Computed values

formula & symmetry & system & method & vacuum work function [eV] \\
\hline
ZrNb3C4 & R-3m & (0001) surface, ending in half a plane of Zr over C & DFT-r2SCAN & 3.23 \\